Si2S3 (R-3), bands: hse06, direction: fastest, kelvin: 300, field: 20, length: 50
functional: ensemble Monte Carlo (on r2SCAN's valleys corrected by HSE06)
electron peak velocity v_peak: 0.63 10⁷ cm/s
field E at which electron vd reaches 90% of v_max: 340 kV/cm
electron drift velocity reduction from E_peak to 2E_peak: 9 %
drift velocity of electrons in an electric field of 20 kV/cm: 0.08 10⁷ cm/s
electron ⟨E⟩ at 20 kV/cm: 0.043 eV
average electron velocity over the first 50 nm at 20 kV/cm: 0.08 10⁷ cm/s

InGaSe3 (Cmc21), bands: hse06, direction: fastest, kelvin: 300, field: 100, length: 50, height: 0.8
functional: ensemble Monte Carlo (on r2SCAN's valleys corrected by HSE06, with an input set by hand)
remark: with an input chosen by hand
electron peak velocity v_peak: 1.15 10⁷ cm/s
field E at which electron vd reaches 90% of v_max: 27 kV/cm
electron peak-velocity field: 38 kV/cm
electron drift velocity reduction from E_peak to 2E_peak: 24 %
drift velocity of electrons in an electric field of 100 kV/cm: 0.74 10⁷ cm/s
electron ⟨E⟩ at 100 kV/cm: 0.535 eV